Computed values

Bi2O2S (Pnnm), Bi migration by the vacancy mechanism, charge: 3, path: the easiest; r2SCAN on a learned potential's paths; migration barrier 2.08 eV
zinc-blende ZnTe, migration of the sulfur interstitial, doubly negative; r²SCAN; energy barrier for three-dimensional migration 1.05 eV
gamma-Y2Si2O7 (P21/c), Y migration by the vacancy mechanism, charge: 3, path: the easiest; r2SCAN on a learned potential's paths; migration barrier 1.64 eV
rock-salt KBr, migration of the bromine vacancy, singly positive; HSE06; hopping barrier ΔEm for the shortest site-to-site jump (4.67 Å) 0.65 eV
zircon-type HfSiO4, migration of the nickel interstitial, net charge 0; r²SCAN; [0 0 1] migration barrier 0.17 eV; upper bound on the 3D migration barrier 2.38 eV
4H-SiC, silicon-vacancy-assisted migration of silicon-site sulfur, doubly negative; r²SCAN; E_mig within the (0 0 1) plane 4.53 eV; highest transition state energy for dopant hopping 3.52 eV; upper bound on the 3D migration barrier 5.55 eV
bixbyite In2O3, indium-vacancy-assisted migration of indium-site silicon, doubly negative; HSE06; energy barrier for three-dimensional migration 2.00 eV; highest transition state energy for dopant hopping 1.93 eV
orthorhombic YF3, migration of the nitrogen interstitial, triply negative; RPA+ on HSE06's orbitals (remark: r2SCAN's barrier changed by +0.31 eV from the smaller supercell to the larger, so it may not be converged in the cell's size; r2SCAN's value in the smaller cell, where this and the later corrections are taken, differs from the larger cell's by 0.31 eV; this method missed its lab check); [0 0 1] migration barrier 1.63 eV
HfO2 (P21/c), Al migration by the interstitial mechanism, monoclinic, charge +3; r²SCAN; E_mig within the (1 0 0) plane 2.44 eV; upper bound on the 3D migration barrier 2.80 eV
bulk 2H-MoS2, migration of the nickel interstitial, net charge 0; r²SCAN (remark: this method missed its lab check); E_mig (within the (0 0 1) plane) 1.15 eV
zinc-blende GaSb, migration of the platinum interstitial, net charge 0; r²SCAN; energy barrier for three-dimensional migration 0.54 eV
orthorhombic Si2N2O, migration of the potassium interstitial, singly positive; RPA+ on r2SCAN's orbitals (remark: this method missed its lab check); [0 0 1] migration barrier 0.91 eV
rock-salt MgO, oxygen-vacancy-assisted migration of oxygen-site sulfur, net charge 0; HSE06; energy barrier for three-dimensional migration 4.93 eV; highest transition state energy for dopant hopping 4.93 eV
hexagonal BN, migration of the sodium interstitial, singly positive; RPA+ on r2SCAN's orbitals (remark: this method missed its lab check); E_mig (within the (0 0 1) plane) 0.32 eV